When ZrI3 (P-62m) is calculated with HSE06, the volume of the unit cell is 370.2 Å³ and the number of atoms in the cell is 8. We ran r2SCAN+D3(BJ) on trigonal Hf$_{2}$Se$_{4}$Te$_{2}$Ti (P3m1) and found that its unit cell volume (9 atoms) is 230.4 Å³. When tetragonal ZnCdSe$_{2}$ (zinc cadmium selenide) (P$\bar{4}$m2) is calculated with vdW-DF-C09, the cell volume V is 205.7 Å³ and the number of atoms in the cell is 8. We ran PET-OMat-S (machine-learned potential) on tetragonal TaCoIr$_{2}$ intermetallic (I$\bar{4}$m2) and found that its volume of the unit cell is 114.3 Å³, its number of formula units Z is 2 and its volume per atom is 14.29 Å³.